DFT results

Crystal; Space group; System; Theory; Remark; Result
trigonal MoInO4; P-3m1; (01-12) face, terminated by 2 O, with O beneath, from the bulk band edges; hybrid DFT (HSE06); -; surface ionization energy 7.35 eV
Na3Pb2NpSe6; C2/m; -; r²SCAN+rVV10; -; "nearest neighbours (Np–Se) 2.82 Å; nearest neighbours (Na–Se) 2.97 Å; nearest neighbours (Pb–Se) 2.99 Å"
monoclinic ZnYNaSe3; P21/m; -; r²SCAN+rVV10; -; formation energy -1.52 eV per atom
hexagonal PdCsH3; P63/mmc; -; DFT (r2SCAN); -; "colour CIELAB (L*) 69; colour CIELAB (a*) 0.00; colour CIELAB (b*) 0.00; colour CIELAB (C*) 0.00"
tetragonal Zn2GeSiN4; I-42m; at 300 K; DFT (r2SCAN); -; "frequency below which heat is carried (50%) 81 cm-1; frequency below which heat is carried (90%) 160 cm-1"
Rb3SrMn2F9; P-3m1; -; r²SCAN+SOC; -; "magnetic anisotropy constant -0.022 MJ/m³; magnetic anisotropy energy -0.017 meV per magnetic atom"
MgCoCu; Imma; -; DFT (r2SCAN); -; "plasma frequency 2.43 eV; rms Fermi velocity 2.37 ×10⁵ m/s; resistivity times mean free path 22.0 ×10⁻¹⁶ Ω m²; lowest plasma frequency 1.70 eV; highest plasma frequency 3.02 eV; resistivity times mean free path along best axis 15.3 ×10⁻¹⁶ Ω m²"
Au2Sb2Te; Cmc21; -; r²SCAN+rVV10; -; calculated band gap with spin-orbit coupling 0.00 eV
monoclinic CdSrB2O5; C2/c; at 300 K; DFT (r2SCAN); -; "frequency below which heat is carried in 100 nm grains (50%) 53 cm-1; frequency below which heat is carried in 100 nm grains (90%) 136 cm-1"
Fm-3m DyH2(111) on R-3c CaCO3(10-14); -; -; r²SCAN+rVV10; this method failed a lab check: work of separation; work of separation 0.739 J/m²
monoclinic Hg3Cd2Se2Te3; Cm; neutral selenium antisite on the tellurium site (next to 1 Cd and 3 Hg), 30-atom cell; hybrid DFT (HSE06); -; calculated gap between filled and empty levels 0.081 eV
tetragonal Cu2LaCa2; P4/mbm; -; DFT (r2SCAN); metallic, and in good metals electrons carry most of the heat; "bulk over shear modulus 2.12; longitudinal sound speed 3.79 km/s; transverse sound speed 2.04 km/s; mean sound speed 2.28 km/s; Debye temperature 227 K; minimum lattice thermal conductivity 0.49 W/(m K)"
rhombohedral Pu3PaCs3Se8; R-3m; -; r²SCAN+rVV10; -; "other spins edge below the valence band top 1.87 eV; other spins edge above the conduction band bottom 0.78 eV"
NaEu(C2O4)(SO3)·3H2O; P-1; -; hybrid DFT (HSE06); -; calculated band gap 2.20 eV
rhombohedral CdPb3S2Se2; R3m; -; DFT-PBEsol; -; calculated band gap 0.39 eV
tetragonal NiTi2; I4/mmm; +1.2% biaxial strain in the (001) plane; EAM (force field); without LO-TO splitting; highest zone-center phonon 276 cm⁻¹